Calculations on Sr2(CN2)I2 (C2/m) with r2SCAN+rVV10 yield an energy above hull of 0.0 meV/atom, a cohesive energy of 4.86 eV/atom, a density of 4.06 g/cm³ and a formation energy with spin-orbit coupling of -1.412 eV/atom.
Calculations on SrCeAgSe₂S (Cmcm, no. 63) with r2SCAN+rVV10 yield an energy above hull of 13 meV/atom, a cohesive energy of 4.79 eV/atom and a density of 5.68 g/cm³.
With r2SCAN+rVV10, we obtain for SbBr₅Cl₆ (P1̄, no. 2) an energy above hull of 0.0 meV/atom, a cohesive energy of 1.99 eV/atom, a density of 3.40 g/cm³ and a formation energy with spin-orbit coupling of -0.479 eV/atom.
Calculations on cesium erbium manganese bromide (CsErMnBr₆) (P312, no. 149) with r2SCAN+U+rVV10 (remark: 4f levels left out) yield an energy above hull of 39 meV/atom, a density of 4.03 g/cm³ and a net moment without 4f moments of 5 μB per formula unit.
Calculations on rubidium lead copper fluoride (RbPbCuF₆) (Imma, no. 74) with r2SCAN+U yield an energy above hull of 98 meV/atom, a density of 5.24 g/cm³ and a formation energy with spin-orbit coupling of -2.242 eV/atom.
Calculations on aluminum ruthenium fluoride (AlRuF₆) (R3̄, no. 148) with r2SCAN meta-GGA yield an energy above hull of 43 meV/atom, a cohesive energy of 4.71 eV/atom and a density of 4.40 g/cm³.
With r2SCAN+U, we obtain for ZnCr2VO6 (P1) an energy above hull of 76 meV/atom and a density of 5.30 g/cm³.
Calculations on AgCu(SeO₄)₂ (P1̄, no. 2) with r2SCAN meta-GGA yield an energy above hull of 12 meV/atom, a cohesive energy of 3.46 eV/atom and a density of 4.75 g/cm³.